Computed values

- B2 ZnCu: WC DOS within ~0.2 eV of EF 0.240 states/eV per atom, mean carrier speed at the Fermi energy 13.71 10⁵ m/s
- Na2InSn in P-3m1: r2SCAN+rVV10, for the best-conducting or the mean polarisation ħω_p of the lowest plasmon (most conductive polarisation or polarisation average) 10.87 eV
- ThMn4N4 in I4/m: r2SCAN+rVV10 highest magnetic moment on any atom 3.31 μ_B, saturation magnetization 0.00 T, absolute DOS spin polarization at EF 0.0 %, energetic preference for ferromagnetism over the lowest-lying alternative ordering -358 meV per magnetic atom
- HgZn2SeTe2 in I-4m2: PBEsol (remark: doubtful: the gap is so narrow that the bands may be inverted) CBM effective mass 0.03 m_e
- Heusler Co2ZrSn in Fm-3m: r²SCAN ρ 8.87 g/cm3, energy above the lowest-energy combination of other phases -42 meV atom⁻¹, cohesive energy 5.00 eV per atom, total DOS at the Fermi energy 0.19 per eV per atom; vs measured: density 8.99 g/cm³ (AlCu2Mn type, X-ray density)
- AlRuTi2 in Fm-3m: PBEsol magnetic moment per atom 0.00 Bohr magnetons per atom
- ZnPdRa in P63/mmc, (10-10) surface: r²SCAN surface formation energy 0.63 J m⁻²
- BaAu2 in P6/mmm, (11-22) surface: r²SCAN work function 2.77 eV
- GaZn2CuSe4 in P-42c: r2SCAN+rVV10 ρ 5.48 g/cm3, energy above the lowest-energy combination of other phases 9 meV atom⁻¹, cohesive energy 3.35 eV per atom
- calcium sulfate in I-42m: PBE magnetic moment per atom 0.00 Bohr magnetons per atom
- TaScCs2Te6 in Fm-3m: r²SCAN ρ 5.82 g/cm3, cohesive energy 3.49 eV per atom, total DOS at the Fermi energy 0.50 per eV per atom
- BiNbLi2O6 in R-3, +1.6% biaxial strain in the (0001) plane: HSE06@PBE calculated band gap 2.92 eV
- VCuF6 in P21/c: r2SCAN+U saturation magnetization 0.00 T, energetic preference for ferromagnetism over the lowest-lying alternative ordering -43 meV per magnetic atom
- BeCaGe in P4/nmm: r²SCAN ρ 3.62 g/cm3, energy above the lowest-energy combination of other phases 61 meV atom⁻¹, cohesive energy 3.70 eV per atom, total DOS at the Fermi energy 0.10 per eV per atom
- Ga4Ti2Sc in I4/mmm: PBE ρ 5.82 g/cm3, energy above the lowest-energy combination of other phases -1 meV atom⁻¹, cohesive energy 4.12 eV per atom, total DOS at the Fermi energy 0.72 per eV per atom
- CsCo3Te3 in P63/m: r2SCAN+rVV10 highest magnetic moment on any atom 1.91 μ_B, saturation magnetization 0.00 T, energetic preference for ferromagnetism over the lowest-lying alternative ordering -40.3 meV per magnetic atom
- Co3Zr3Sb4 in Fdd2: r²SCAN highest magnetic moment on any atom 0.53 μ_B, saturation magnetization 0.07 T, absolute DOS spin polarization at EF 3 %
- In2SrP2 in P63/mmc: HSE06 calculated band gap 0.94 eV
- CsVO3 in Pbcm: r²SCAN static relative permittivity 7.3
- Na3BP2 in C2/c: HSE06 calculated band gap 2.15 eV
- Fe(OH)Cl2·H2O in P1: r2SCAN+rVV10 highest magnetic moment on any atom 3.73 μ_B, saturation magnetization 0.00 T, energetic preference for ferromagnetism over the lowest-lying alternative ordering -122.2 meV per magnetic atom
- ScIn2N3 in P-3m1: PBE mh* (harmonic average over directions) 0.421 m_e
- Te2As2S in C2/m: PET-OMat-S+D3(BJ) (machine-learned potential) (remark: doubtful: it relaxed to a cell whose proportions differ from the given one's by over 8%) lowest ω_opt(Γ) (< 0 if imaginary) -37.36 cm⁻¹
- Ca2PH in R-3m: r2SCAN+rVV10 ΔEf -0.97 eV per atom
- MnTiB in Pnma: r²SCAN highest magnetic moment on any atom 2.06 μ_B, saturation magnetization 0.00 T, absolute DOS spin polarization at EF 0.0 %, energetic preference for ferromagnetism over the lowest-lying alternative ordering -25.2 meV per magnetic atom
- LiZr2N2Br2 in R-3m: rev-vdW-DF2 magnetic moment per atom 0.00 Bohr magnetons per atom
- Pt2OsLi in P-6m2: r²SCAN ρ 17.07 g/cm3, energy above the lowest-energy combination of other phases 293 meV atom⁻¹, cohesive energy 5.38 eV per atom, total DOS at the Fermi energy 0.60 per eV per atom
- In2Zn4O7 in P63/mmc: r²SCAN average volume per atom 12.6 Å³ per atom
- Ag2GeS3 in Cmc21: a calculation of effective masses (r2SCAN on HSE06's structure, without spin-orbit coupling) smallest principal effective mass of holes 0.67 m_e, hole effective mass in the heaviest direction 2.07 m_e, VB1–VB2 splitting at the VBM 0.37 eV, minimum CB to CB+1 separation ΔE_min around the CBM 1.05 eV, closest approach in energy of the top valence band to the next lower band around the VBM 0.13 eV, largest r²SCAN effective mass of either carrier type along any direction 2.07 m_e
- V3SiB4 in P-6m2: r²SCAN G-modulus 199.8 GPa, Young's modulus 474 GPa
- lithium aluminum disulfide in Pmc21: r2SCANh average volume per atom 19.7 Å³ per atom
- tungsten diselenide in P63/mmc, on the lattice of HfSe2: rVV10 (remark: doubtful: the gap is so narrow that the bands may be crossed or inverted) calculated minimum vertical band gap 0.731 eV; vs measured: unstrained WSe2 (2H, P63/mmc): smallest direct gap 1.73 eV